AlSi4Mo5 (P4/mmm) | PET-OMAD-S (machine-learned potential) | volume of the unit cell 139.8 Å³ | number of atoms in the cell 10
hcp gold (#194) | revPBE+D3(BJ) | volume of the unit cell 33.91 Å³ | number of atoms in the cell 2 | volume per atom 16.95 Å³